Crystal, Space group, Theory, Result
Mn1 Pt3 Sb8, R-3, r²SCAN, field gradient Vzz (Mn) 0.94 ×10²¹ V/m²; field gradient's asymmetry (Mn) 0.00; quadrupole coupling size (Mn) 7.48 MHz; highest NQR line (Mn) 2.24 MHz
Fe2 Ni1, C2/m, r²SCAN, field gradient Vzz (Ni) 1.80 ×10²¹ V/m²; field gradient's asymmetry (Ni) 0.41; quadrupole coupling size (Ni) 7.03 MHz; highest NQR line (Ni) 3.61 MHz
Cu4 Ge3 La2 Sn1, P-4m2, r²SCAN, field gradient Vzz (La) 5.53 ×10²¹ V/m²; field gradient's asymmetry (La) 0.23; quadrupole coupling size (La) 27.5 MHz; highest NQR line (La) 5.87 MHz; field gradient Vzz (Sn) -20.8 ×10²¹ V/m²; field gradient's asymmetry (Sn) 0.00
Cl2 F1 K1 Sn1, P21/m, r2SCAN+rVV10, field gradient Vzz (K) 0.61 ×10²¹ V/m²; field gradient's asymmetry (K) 0.13; quadrupole coupling size (K) 0.896 MHz; highest NQR line (K) 0.449 MHz; field gradient Vzz (Sn) -18.8 ×10²¹ V/m²; field gradient's asymmetry (Sn) 0.18
BiAlAsO6, P-31c, r²SCAN, field gradient Vzz (O) -11.1 ×10²¹ V/m²; field gradient's asymmetry (O) 0.99; quadrupole coupling size (O) 6.86 MHz; highest NQR line (O) 1.82 MHz
C2 Dy1 Fe1, Amm2, r²SCAN, field gradient Vzz (Fe) -4.60 ×10²¹ V/m²; field gradient's asymmetry (Fe) 0.11; field gradient Vzz (C) 2.03 ×10²¹ V/m²; field gradient's asymmetry (C) 0.60
As1 Gd2 O2 Sb1 Zn2, P4mm, r²SCAN, field gradient Vzz (Zn) -0.82 ×10²¹ V/m²; field gradient's asymmetry (Zn) 0.43; quadrupole coupling size (Zn) 2.43 MHz; highest NQR line (Zn) 0.705 MHz; field gradient Vzz (Sb) 9.03 ×10²¹ V/m²; field gradient's asymmetry (Sb) 0.00
Hf2 Ni1 Sb1, P21/m, r²SCAN, field gradient Vzz (Ni) -4.43 ×10²¹ V/m²; field gradient's asymmetry (Ni) 0.09; quadrupole coupling size (Ni) 17.4 MHz; highest NQR line (Ni) 8.70 MHz; field gradient Vzz (Sb) -1.27 ×10²¹ V/m²; field gradient's asymmetry (Sb) 0.11
CaHfPt, P4/nmm, r²SCAN, field gradient Vzz (Ca) -1.60 ×10²¹ V/m²; field gradient's asymmetry (Ca) 0.00; quadrupole coupling size (Ca) 1.58 MHz; highest NQR line (Ca) 0.338 MHz; field gradient's asymmetry (Hf) 0.00
Au1 Rb1 Se3 U1, Cmcm, r2SCAN+rVV10, field gradient Vzz (Rb) 1.84 ×10²¹ V/m²; field gradient's asymmetry (Rb) 0.58; quadrupole coupling size (Rb) 5.94 MHz; highest NQR line (Rb) 3.13 MHz
Li3Ni2F7, Cmc21, r2SCAN+U, field gradient Vzz (Ni) -0.93 ×10²¹ V/m²; field gradient's asymmetry (Ni) 0.60; quadrupole coupling size (Ni) 3.63 MHz; highest NQR line (Ni) 1.92 MHz
F6 Li1 Sr1 Tl1, P312, r²SCAN, field gradient Vzz (Sr) -2.43 ×10²¹ V/m²; field gradient's asymmetry (Sr) 0.00; quadrupole coupling size (Sr) 17.9 MHz; highest NQR line (Sr) 2.98 MHz; field gradient Vzz (F) 8.71 ×10²¹ V/m²; field gradient's asymmetry (F) 0.30